First-principles data

compound, space group, functional, remark, configurational energy (Pmna ordering taken as zero) [meV/atom]
GdScCu₄, P2₁/m, r2SCAN, doubtful: it includes the strain energy of another functional's geometry, -0.742